DFT results

With r2SCAN+rVV10 with HSE06 band edges, we obtain for V_Ga in chalcopyrite AgGaSe2 (remark: further charges may be stable) a reorganization energy for electron capture by the q = -1 defect of 0.08 eV and a luminescence band width at 300 K for capture of an electron by the defect with charge -1 of 0.16 eV.
With r2SCAN with HSE06 band edges, we obtain for Pt vacancy in KPt2S3 (space group R-3m) (site 9e at 0.5 0 0) (remark: further charges may be stable) a reorganization energy for electron capture by the q = 0 defect of 0.92 eV, an average phonon energy ⟨ħω⟩ for electron trapping at a defect of charge 0 of 20 meV, a HR factor S, lower limit (e⁻ capture, charge state 0) of 47.2 and a classical barrier height Eb for radiationless electron capture at defect charge 0 of 0.01 eV.
Calculations on Cr vacancy in AgBiCr2O8 (space group I-4) (site 2d at 0 0.5 0.75) with r2SCAN with HSE06 band edges (remark: By its imaginary polar vibration the perfect crystal would distort at 0 K, and these numbers are for the undistorted form) yield a reorganization energy for electron capture by the q = -5 defect of 0.33 eV, an average phonon energy ⟨ħω⟩ for electron trapping at a defect of charge -5 of 37 meV and a HR factor S, lower limit (e⁻ capture, charge state -5) of 9.0.
With r2SCAN with HSE06 band edges, we obtain for I_Ge in Ge (remark: further charges may be stable) a reorganization energy for electron capture by the q = +1 defect of 0.06 eV and a luminescence band width at 300 K for capture of an electron by the defect with charge +1 of 0.13 eV.